1. VWMo in Cm, #8: r²SCAN nearest-neighbour V–Mo distance 2.66 Å, nearest-neighbour V–W distance 2.66 Å, nearest-neighbour W–Mo distance 2.66 Å
2. Tl2AgGeBr5 in Cmc21, #36: r2SCAN+rVV10 nearest-neighbour Ge–Br distance 2.54 Å, nearest-neighbour Ag–Br distance 2.63 Å, nearest-neighbour Tl–Br distance 3.18 Å
3. RbSrScCl6 in P-31c, #163: r2SCAN+rVV10 nearest-neighbour Sc–Cl distance 2.50 Å, nearest-neighbour Sr–Cl distance 2.88 Å, nearest-neighbour Rb–Cl distance 3.23 Å
4. NpSe3 in P21/m, #11: r2SCAN+rVV10 closest Se–Se contact distance 2.34 Å, nearest-neighbour Np–Se distance 2.89 Å
5. Hf2BC in Cmcm, #63: r²SCAN closest B–B contact distance 1.90 Å, nearest-neighbour Hf–C distance 2.23 Å
6. SrLaZn4 in P6/mmm, #191: r²SCAN closest Zn–Zn contact distance 2.67 Å, nearest-neighbour La–Zn distance 3.16 Å, nearest-neighbour Sr–Zn distance 3.46 Å
7. CuPd2F6 in C2/c, #15: r2SCAN+rVV10 nearest-neighbour Cu–F distance 1.89 Å, nearest-neighbour Pd–F distance 1.98 Å
8. Rb3Mg2PuCl9 in P-3m1: r2SCAN+rVV10 nearest-neighbour Mg–Cl distance 2.46 Å, nearest-neighbour Pu–Cl distance 2.77 Å, nearest-neighbour Rb–Cl distance 3.58 Å
9. Rb2Y2PaTe6 in C2/m, #12: r2SCAN+rVV10 nearest-neighbour Pa–Te distance 3.09 Å, nearest-neighbour Y–Te distance 3.09 Å, nearest-neighbour Rb–Te distance 3.63 Å
10. ZrPd6Zn5 in Cmmm: r²SCAN nearest-neighbour Pd–Zn distance 2.62 Å, nearest-neighbour Zr–Pd distance 2.74 Å
11. AcH2F in P63/mmc: r²SCAN closest H–H contact distance 2.41 Å, nearest-neighbour Ac–F distance 2.47 Å
12. Na2MgZn2Se4 in C2/m, #12: r²SCAN nearest-neighbour Zn–Se distance 2.38 Å, nearest-neighbour Mg–Se distance 2.70 Å, nearest-neighbour Na–Se distance 3.00 Å
13. Y7Zn2Te2 in Imm2: r²SCAN nearest-neighbour Y–Zn distance 2.93 Å, nearest-neighbour Y–Te distance 3.12 Å
14. ZrRu4Ga3 in R-3m, #166: r²SCAN nearest-neighbour Ru–Ga distance 2.55 Å, nearest-neighbour Zr–Ru distance 2.69 Å
15. Ti2RhCu in P4/mmm: r²SCAN nearest-neighbour Ti–Cu distance 2.65 Å, nearest-neighbour Ti–Rh distance 2.68 Å
16. La4Cu3MoO12 in P21/m, #11: r²SCAN nearest-neighbour Cu–O distance 1.82 Å, nearest-neighbour Mo–O distance 1.82 Å, nearest-neighbour La–O distance 2.40 Å
17. AgCdRhF6 in P42nm: r²SCAN nearest-neighbour Rh–F distance 1.99 Å, nearest-neighbour Cd–F distance 2.23 Å, nearest-neighbour Ag–F distance 2.33 Å
18. SrCu(OH)4·H2O in P2/c, #13: r²SCAN nearest-neighbour O–H distance 0.96 Å, nearest-neighbour Cu–O distance 1.92 Å, nearest-neighbour Sr–O distance 2.55 Å
19. LuGa in Cmcm: r²SCAN closest Ga–Ga contact distance 2.57 Å, nearest-neighbour Lu–Ga distance 2.97 Å
20. LaPtGaN in P4/nmm, #129: r²SCAN nearest-neighbour Ga–N distance 1.93 Å, nearest-neighbour La–N distance 2.34 Å, nearest-neighbour Pt–Ga distance 2.49 Å
21. Sc2TaFe in P4mm, #99: r²SCAN nearest-neighbour Ta–Fe distance 2.59 Å, nearest-neighbour Sc–Fe distance 2.80 Å, nearest-neighbour Sc–Ta distance 3.01 Å
22. BiFeSbO6 in P312, #149: r2SCAN+U nearest-neighbour Fe–O distance 1.99 Å, nearest-neighbour Sb–O distance 1.99 Å, nearest-neighbour Bi–O distance 2.29 Å
23. vanadium trifluoride (VF3) in C2/c, #15: r2SCAN+U nearest-neighbour V–F distance 1.91 Å
24. Ba2FeN2 in C2/m: r²SCAN nearest-neighbour Fe–N distance 1.87 Å, nearest-neighbour Ba–N distance 2.64 Å
25. Na2InPuF8 in Pmmm, #47: r²SCAN nearest-neighbour In–F distance 2.18 Å, nearest-neighbour Na–F distance 2.34 Å, nearest-neighbour Pu–F distance 2.35 Å
26. YPtSi2 in Cmcm, #63: r²SCAN nearest-neighbour Pt–Si distance 2.38 Å, nearest-neighbour Y–Si distance 3.09 Å
27. FeCoAs in P-62m: r²SCAN nearest-neighbour Co–As distance 2.28 Å, nearest-neighbour Fe–As distance 2.43 Å
28. RaMgS2 in Pmmn: r2SCAN+rVV10 nearest-neighbour Mg–S distance 2.46 Å, nearest-neighbour Ra–S distance 3.20 Å
29. KAcSiS4 in P21/m: r2SCAN+rVV10 nearest-neighbour Si–S distance 2.10 Å, nearest-neighbour Ac–S distance 2.97 Å, nearest-neighbour K–S distance 3.24 Å
30. ScCo4In in F-43m, #216: r²SCAN closest Co–Co contact distance 2.43 Å, nearest-neighbour Co–In distance 2.87 Å, nearest-neighbour Sc–Co distance 2.87 Å
31. K2Na2Sm4Nb2O13 in C2/c, #15: r²SCAN nearest-neighbour Nb–O distance 1.83 Å, nearest-neighbour Na–O distance 2.27 Å, nearest-neighbour Sm–O distance 2.35 Å, nearest-neighbour K–O distance 2.80 Å
32. LiTlDyCl5 in C2/c: r2SCAN+rVV10 nearest-neighbour Li–Cl distance 2.34 Å, nearest-neighbour Dy–Cl distance 2.62 Å, nearest-neighbour Tl–Cl distance 3.13 Å